{"formula": "NbPtSSe₃", "sg": "P3m1, No. 156", "xc": "DFT (LDA)", "unit cell volume [Å³]": 119.8, "number of atoms in the cell": 6}
{"formula": "MnNiAl₂", "sg": "Cmmm, No. 65", "xc": "MACE-MPA-0 (machine-learned potential)", "volume of the conventional unit cell [Å³]": 101.2, "number of formula units Z": 2}
{"formula": "beta-magnesium arsenide", "sg": "P3̄m1, No. 164", "xc": "DFT-r2SCAN", "volume of the unit cell (Z = 1) [Å³]": 105.9, "volume per atom [Å³]": 21.18}
{"formula": "indium nitride (InN)", "sg": "F4̄3m, No. 216", "xc": "DFT-PBEsol", "unit cell volume (Z = 4) [Å³]": 124.2}
{"formula": "AgSbSe", "sg": "Pnma", "xc": "DFT-r2SCAN", "unit-cell volume [Å³]": 354.1, "number of atoms in the cell": 12, "volume per atom [Å³]": 29.51}
{"formula": "T2-phase sodium niobate", "xc": "MACE-MPA-0+D3(BJ) (machine-learned potential)", "unit cell volume [Å³]": 121.9, "number of atoms in the cell": 10}
{"formula": "CaAs₂S₄", "sg": "R3̄m, No. 166", "xc": "SevenNet-l3i5+D3(BJ) (machine-learned potential)", "conventional cell volume (hexagonal axes, Z = 3) [Å³]": 431.4}
{"formula": "AlGa₃Ge₄O₁₄", "sg": "P1, No. 1", "xc": "DFT-r2SCAN", "unit cell volume [Å³]": 262.7, "number of formula units Z": 1, "volume per atom [Å³]": 11.94}
{"formula": "LaRh3Si2", "sg": "P6/mmm", "xc": "PET-MAD-S 1.6 (machine-learned potential)", "unit cell volume (Z = 1) [Å³]": 99.92}
{"formula": "Y₂Pd₆In", "sg": "P3̄m1, No. 164", "xc": "DFT-PBEsol", "volume of the unit cell (Z = 1) [Å³]": 164.9}
{"formula": "NaLiSrBr4", "sg": "Cm", "xc": "DFT-r2SCAN", "cell volume (14 atoms) [Å³]": 440.7}
{"formula": "CoPtNi₂Ge₂", "sg": "P4mm, No. 99", "xc": "DFT-PBEsol", "unit cell volume (Z = 1) [Å³]": 76.00, "volume per atom [Å³]": 12.67}
{"formula": "Ag₃Cu₄O₈", "sg": "C2/m, No. 12", "xc": "DFT-r2SCAN", "volume of the unit cell (30 atoms) [Å³]": 360.9}
{"formula": "Rb4MgCl6", "sg": "R-3c", "xc": "r2SCAN+rVV10", "cell volume (hexagonal axes, Z = 6) [Å³]": 1993}
{"formula": "potassium dititanate (K₂Ti₂O₅)", "sg": "C2/m, No. 12", "xc": "DFT-r2SCAN", "conventional cell volume (18 atoms) [Å³]": 280.4, "volume per atom [Å³]": 15.58}
{"formula": "Mg₃Cu₂O₄Cl₂", "sg": "I4/mmm, No. 139", "xc": "PET-OMAD-S (machine-learned potential)", "volume of the unit cell [Å³]": 291.8, "number of formula units Z": 2}
{"formula": "Ba2ZrSe4", "sg": "P42/ncm", "xc": "DFT-r2SCAN", "unit cell volume [Å³]": 892.1, "number of atoms in the cell": 28}
{"formula": "CuAu-ordered AlGaAs₂", "xc": "MACE-MPA-0 (machine-learned potential)", "unit cell volume (4 atoms) [Å³]": 94.23}
{"formula": "AgHg₂BSe₄", "sg": "Pmn2₁, No. 31", "xc": "DFT-HSE06", "unit cell volume (Z = 2) [Å³]": 385.8}
{"formula": "CuMg(SeO₃)₂", "sg": "C2/m, No. 12", "xc": "r2SCAN+U", "unit cell volume [Å³]": 271.4, "number of formula units Z": 2}
{"formula": "TaNbW2BC", "sg": "P1", "xc": "DFT-r2SCAN", "unit-cell volume [Å³]": 161.0, "number of formula units Z": 2}
{"formula": "Ca₄Pt₃", "sg": "R3̄m, No. 166", "xc": "MACE-MPA-0 (machine-learned potential)", "conventional cell volume (hexagonal axes) [Å³]": 508.4, "number of formula units Z": 3, "volume per atom [Å³]": 24.21}
{"formula": "RbSrTiNbO6", "sg": "Pm", "xc": "DFT-r2SCAN", "volume of the unit cell [Å³]": 256.6, "number of formula units Z": 2}
{"formula": "Ca₃Pd₆SnPb₂", "sg": "Immm, No. 71", "xc": "DFT-r2SCAN", "unit cell volume [Å³]": 472.3, "number of atoms in the cell": 24}